Computed values

[MACE-MPA-0 (machine-learned potential)] tetragonal BaLa2O2 [I4/mmm, #139]: elastic constant C44 = 8.58 GPa, Poisson's ratio (Hill average) = 0.286